DFT results

RhCa [Pm-3m]
functional: r²SCAN
unit cell volume (2 atoms): 39.00 Å³

GaRhSr [P4/nmm]
functional: r²SCAN
unit cell volume (6 atoms): 143.6 Å³
volume per atom: 23.93 Å³

LaScNi2Sn2 [P-3m1]
functional: HSE
volume of the conventional unit cell (Z = 1): 125.3 Å³

HfSiS [P4/nmm]
functional: PET-OMAD-S (machine-learned potential)
unit cell volume (6 atoms): 97.25 Å³

AlIn2YN4 [P2/m]
functional: r²SCAN+rVV10
cell volume V: 96.98 Å³
number of atoms in the cell: 8
volume per atom: 12.12 Å³

In2Zn5Te8 [I-4m2]
functional: r²SCAN+rVV10
conventional cell volume: 918.3 Å³
number of atoms in the cell: 30

PbZn5S6 [P3m1]
functional: MACE-MPA-0+D3(BJ) (machine-learned potential)
conventional cell volume (Z = 1): 255.8 Å³

Si2CGe [Pmn21]
functional: PET-OMat-S (machine-learned potential)
cell volume V (Z = 2): 120.7 Å³
volume per atom: 15.09 Å³

TiMo4Al [C2/m]
functional: EAM (force field)
cell volume (Z = 2): 193.5 Å³

MgLi2GeS4 [Pc]
functional: r²SCAN
volume of the conventional unit cell: 335.4 Å³
number of atoms in the cell: 16
volume per atom: 20.96 Å³

AuNaSi [Imm2]
functional: r²SCAN
unit cell volume: 227.4 Å³
number of atoms in the cell: 12

CdMgTe2 [R3m]
functional: SevenNet-l3i5 (machine-learned potential)
cell volume V (hexagonal axes): 426.0 Å³
number of formula units Z: 3

AlFe2B2 [Cmmm]
functional: r²SCAN
unit cell volume (Z = 2): 90.60 Å³

Al3Ni2Ta [P4/mmm]
functional: GAM
conventional cell volume (Z = 1): 80.84 Å³

Os3V4Si [Im-3m]
functional: r²SCAN
unit-cell volume (16 atoms): 216.6 Å³

Sn2Co3Sc2 [Cm]
functional: GGA-PBEsol
volume of the conventional unit cell (Z = 2): 223.4 Å³
volume per atom: 15.96 Å³